| Crystal | Space group | Theory | Remark | Result |
|---|---|---|---|---|
| TaOsAs | Pnma | r2SCAN+rVV10 | - | net moment per formula unit 0.00 μB |
| Mn2GeC | P6_3/mmc | DFT-r2SCAN | - | net moment per formula unit 0.00 μB |
| Bi3SbTe6 | R3m | HSE06+D3 | - | magnetic moment 0.00 μB per formula unit |
| CoVRhSe4 | Cm | DFT-PBEsol | another spin order may be lower | magnetic moment per formula unit 0.67 μB |
| BaW(PO4)2 | C2/m | r2SCAN+U | - | net magnetic moment 0.00 μB/formula unit |
| Co3Pt5 | P4/mmm | DFT-HSE06 | - | net moment per formula unit 8.01 μB |
| half-Heusler NbRuSb | F-43m | r2SCAN+rVV10 | - | total spin moment 0.00 μB/formula unit |
| Fe6GeTe3 | P6_3/m | DFT-r2SCAN | - | magnetic moment 15.43 μB/formula unit |